B2 VRu (Pm-3m), Sc substituting for V, 1 in 16 by DFT-PBEsol → DOS near EF (about ±0.4 eV) 1.473 states/eV per atom